{"formula": "Zr8NiPtGa2", "sg": "P422, #89", "xc": "r2SCAN meta-GGA", "ΔE_f [eV/atom]": -0.54}
{"formula": "SrScAgS3", "sg": "Cmcm", "xc": "DFT (PBEsol)", "total (electronic + ionic) dielectric constant": 26.3}
{"formula": "P212121 BeO2H2(001) on P42/mnm SnO2(100), fit 2", "xc": "r2SCAN+rVV10 with HSE06 band edges", "VBO (BeO2H2 − SnO2) [eV]": -0.546, "CBO (BeO2H2 − SnO2) [eV]": 4.20}
{"formula": "RhNi2Te6", "sg": "P-31m", "case": "(10-10) surface, 11.6 Å film", "xc": "HSE06 hybrid DFT", "remark": "doubtful: the cells may differ in a second way, such as a distortion that only some of them made, so their differences needn't come from the stated change", "electron work function [eV]": 5.07}
{"formula": "Cu2AuZn2", "sg": "P4/mbm, #127", "xc": "r2SCAN meta-GGA", "unscreened Drude plasma frequency ħω_p [eV]": 6.75, "minimum unscreened ħω_p over polarizations [eV]": 6.54, "lowest plasmon frequency [eV]": 11.53, "plasmonic quality factor −ε_1/ε_2 at 633 nm": 0.18, "absorptance averaged over the solar spectrum in the opaque limit [%]": 29, "T_vis of a 10 nm film [%]": 18}
{"formula": "Pb2ZrSnO6", "sg": "Pmm2", "case": "+2% biaxial strain in the (001) plane, other dimensions held", "xc": "r2SCAN meta-GGA", "computed smallest valence-to-conduction band gap at the same k-point [eV]": 3.152}
{"formula": "ordered Mg0.5Cd0.5MnTe2", "sg": "R3m, #160", "xc": "PBEsol+DMFT", "remark": "not the ground state", "max. long-lived d moment (PM state) [Bohr magnetons]": 4.833, "maximum equal-time d-shell moment [Bohr magnetons]": 4.850}
{"formula": "scheelite-type CaMoO4", "case": "missing O atom (v_O)", "xc": "r2SCAN with HSE06 band edges", "remark": "further charges may be stable", "(2+/1+) level relative to the valence band maximum [eV]": 2.37, "(2+/1+) level's depth below the conduction band minimum [eV]": 2.51, "(1+/0) level relative to the valence band maximum [eV]": 3.68, "(1+/0) level's depth below the conduction band minimum [eV]": 1.20}
{"formula": "CaAl2O4", "sg": "P21/m, #11", "xc": "HSE06 hybrid DFT", "computed E_gap [eV]": 6.43}
{"formula": "ordered In0.125Ga0.875Sb", "sg": "F-43m, #216", "xc": "r2SCAN+rVV10", "V/N [Å^3/atom]": 29.2}
{"formula": "CeZrF7", "sg": "P21, #4", "xc": "r2SCAN+U", "average net Bader charge per Ce atom [e]": 2.42, "average net Bader charge per Zr atom [e]": 2.91, "average net Bader charge per F atom [e]": -0.76}
{"formula": "MgGa2TeO6", "sg": "C2/c, #15", "case": "hole carriers", "xc": "HSE06 + spin-orbit coupling", "thermopower at 900 K for a doping level of 1e+18 cm⁻³ [uV/K]": 829, "thermopower at 900 K for a doping level of 1e+19 cm⁻³ [uV/K]": 631, "thermopower at 900 K for a doping level of 1e+20 cm⁻³ [uV/K]": 432, "thermopower at 900 K for a doping level of 1e+21 cm⁻³ [uV/K]": 231}
{"formula": "Ti3VRh12", "sg": "P4/mmm, #123", "xc": "r2SCAN meta-GGA", "perceptual lightness L*": 86, "redness (a*)": 0.00, "CIELAB yellow-blue coordinate b*": -2, "C*": 2}
{"formula": "Sr3Au8", "sg": "Immm, #71", "xc": "r2SCAN meta-GGA", "g(E_F) [per eV per atom]": 0.29}
{"formula": "La3Au3Bi4", "sg": "I-43d, #220", "case": "Te atom occupying a Bi lattice site (Te_Bi), Δμ at the growth limit of lowest defect ΔH_f", "xc": "r2SCAN+rVV10 with HSE06 band edges", "defect formation enthalpy with the Fermi energy at midgap [eV]": 0.45}
{"formula": "Nb2WVS8", "sg": "Pmm2, #25", "xc": "r2SCAN+D3(BJ)-ATM", "V/N [Å^3/atom]": 18.9}
{"formula": "ordered Rb0.25K0.5Na0.25Cl", "sg": "Cmcm, #63", "xc": "r2SCAN+rVV10", "hull distance [meV/atom]": 60, "atomization energy per atom [eV/atom]": 3.32, "density [g cm⁻³]": 2.21}
{"formula": "CuMn5Cl12", "sg": "C2/m, #12", "xc": "r2SCAN+U+rVV10", "principal EFG component V_zz at the Cu site [×10²¹ V/m²]": -18.0, "asymmetry parameter η of the Cu EFG tensor": 0.03, "magnitude of the Cu quadrupole coupling constant [MHz]": 95.5, "max. NQR freq. (Cu) [MHz]": 47.8}
{"formula": "MgFe4P12O36", "sg": "P1", "xc": "r2SCAN+U", "bulk modulus B [GPa]": 82}
{"formula": "CaGa2Sb2", "sg": "R-3m, #166", "xc": "r2SCAN+rVV10", "ω_p [eV]": 1.04, "root mean square (RMS) electron velocity on the Fermi surface [×10⁵ m/s]": 5.49, "interconnect figure of merit ρλ [×10⁻¹⁶ Ω m²]": 256, "lowest Drude plasma frequency [eV]": 0.93, "Drude plasma energy (maximum over directions) [eV]": 1.23, "figure of merit ρλ along the optimal transport axis [×10⁻¹⁶ Ω m²]": 198}
{"formula": "Cd3Ga3Bi3SeS2", "sg": "Cm, #8", "xc": "SevenNet-0 (machine-learned potential)", "lowest zone-centre optic mode frequency (negative when imaginary) [cm^-1]": 30.26}
{"formula": "Mg2TiNbN4", "sg": "P2/m, #10", "xc": "r2SCAN meta-GGA", "elastic constant C46 [GPa]": -10.4}
{"formula": "CaLaAl3O7", "sg": "Cmm2, #35", "xc": "r2SCAN meta-GGA", "Kurtz–Perry effective second-harmonic generation coefficient d_KP [pm/V]": 0.16, "maximum SHG coefficient d for parallel pump and harmonic polarizations [pm/V]": 0.23, "Miller's rule coefficient Δ [pm/V]": 0.017}
{"formula": "CdZn2Te3", "sg": "Cc", "case": "Te on Zn's site, site 4a at 0.0 0.42 0.0, in the growth that favours it most", "xc": "r2SCAN+rVV10 with HSE06 band edges", "defect formation enthalpy with the Fermi energy at midgap [eV]": 1.92}